First-principles data

Within r2SCAN+rVV10, Br3CrK (Cc, #9) is found to have a magnetic moment of 0.00 μB/formula unit.
Na2SrZnSb2 (Pmn21) was studied in DFT (r2SCAN), where its magnetic moment equals 0.00 μB/formula unit.
Within rVV10, C18H19F2FeN6O3S2 (Cc, #9) (remark: doubtful: the run may have ended in a false, metastable or unconverged electronic or spin state; another spin order may be lower) is found to have a magnetic moment of 5.00 μB/formula unit.
Within MS-PBEl, FeNiZn2 (P4/mmm, #123) is found to have a magnetic moment of 2.40 μB/formula unit.
Sb16Te3 (R-3m, #166) was studied in r2SCAN+D4, where its magnetic moment equals 0.00 μB/formula unit.
Ge2MnO6Tl (C2/c, #15) was studied in PBE+U (remark: another spin order may be lower), where its magnetic moment equals 4.0 μB/formula unit.
Within DFT (r2SCAN), CoNi3Pt2 (P4/mmm, #123) is found to have a magnetic moment of 5.12 μB/formula unit.
Within TPSS, F6GaNiTl (P312, #149) (remark: another spin order may be lower) is found to have a magnetic moment of 2.00 μB/formula unit.
Within OFR2, FeB-type BMn (Pnma, #62) is found to have a magnetic moment of 1.87 μB/formula unit.
Within DFT (r2SCAN), N3Rb3Tc (P2_1/c, #14) is found to have a magnetic moment of 0.00 μB/formula unit.
Within DFT (r2SCAN), d-type CuF3K is found to have a magnetic moment of 0.00 μB/formula unit.
AlLa2MnSe6 (P4/mmm, #123) was studied in DFT (PBE) (remark: another spin order may be lower), where its magnetic moment equals 3.76 μB/formula unit.